DFT results

rev-vdW-DF2 run on Al2SeSBr2 [Pm] finished: cell volume V = 156.8 Å³, number of formula units Z = 1
PBE run on CoNi2Si6 [Immm] finished: cell volume V = 235.8 Å³, number of atoms in the cell = 18
r²SCAN run on ZnTiZr4 [P4/mmm] finished: cell volume V = 124.4 Å³, number of atoms in the cell = 6
r²SCAN run on Sc15BiSr16O40 [Cm] finished: cell volume V (144 atoms) = 2114 Å³
PBEsol run on CePd2In [Fm-3m] finished: cell volume V (Z = 4) = 315.0 Å³, volume per atom = 19.69 Å³
r²SCAN run on PdSb2 (palladium diantimonide) [Pnnm] finished: cell volume V (6 atoms) = 143.6 Å³
r²SCAN run on SnHgCu2Te4 [Fmm2] finished: cell volume V = 970.2 Å³, number of atoms in the cell = 32
PBEsol run on Sr2Cu2SSeF2 [P4mm] finished: cell volume V (8 atoms) = 135.2 Å³
r²SCAN run on RhIrLaO6 [P312] (remark: not the ground state) finished: cell volume V (Z = 1) = 121.8 Å³
r2SCAN+D3(BJ) run on NbW2S5Te [P3m1] finished: cell volume V = 175.1 Å³, number of formula units Z = 1
rigid-ion Morse (force field) run on SnO2 (stannic oxide) [P42/nmc] finished: cell volume V (Z = 2) = 70.58 Å³, volume per atom = 11.76 Å³
RPBE run on Au2Ba [P6/mmm] finished: cell volume V = 91.53 Å³, number of formula units Z = 1
r2SCAN+rVV10 run on Pd2Cu7Te12 [P-31m] finished: cell volume V = 464.3 Å³, number of formula units Z = 1, volume per atom = 22.11 Å³
r2SCAN+rVV10 run on Zn2ZrTiTe6 [Pm] finished: cell volume V = 2285 Å³, number of formula units Z = 8
PBEsol run on Ga6InN5As2 [R3m] finished: cell volume V (hexagonal axes) = 617.8 Å³, number of formula units Z = 3
rev-vdW-DF2 run on CsCeCdSe3 [Cmcm] finished: cell volume V (Z = 4) = 786.7 Å³
PBEsol run on K2ZnH4 (potassium tetrahydridozincate) [I4/mmm] finished: cell volume V (14 atoms) = 195.8 Å³
PBEsol run on RbAg2SbS4 [P3221] finished: cell volume V = 623.3 Å³, number of atoms in the cell = 24
r2SCAN+U run on V7TiO12 [P1] finished: cell volume V (Z = 1) = 204.0 Å³
HISS run on Al3In2AsP4 [R3m] finished: cell volume V (hexagonal axes, 30 atoms) = 679.8 Å³
PBEsol run on Al4NP2As [Pmm2] finished: cell volume V = 142.6 Å³, number of formula units Z = 1, volume per atom = 17.83 Å³
LDA run on Ir2Mo3Ti3 [R32] finished: cell volume V (hexagonal axes) = 352.8 Å³, number of formula units Z = 3
r2SCAN+U run on CaFe2P2O9H [Pbam] finished: cell volume V = 663.6 Å³, number of atoms in the cell = 60
r²SCAN run on beta-bismuth fluoride finished: cell volume V (Z = 4) = 222.4 Å³, volume per atom = 13.90 Å³